formula & symmetry & theory & K$_{0}$ [GPa] \\
\hline
tetragonal La$_{2}$FeN$_{2}$ & I4/mmm, no. 139 & r²SCAN & 113 \\